DFT results

Within GGA-PBEsol, orthorhombic TiTa2Mo3 in Cmm2, no. 35 is found to have a compression modulus of 216 GPa.